Simulation summary

When orthorhombic WMoAl4 in No. 22 is calculated with SevenNet-l3i5 (machine-learned potential), the conventional cell volume is 372.5 Å³ and the number of atoms in the cell is 24.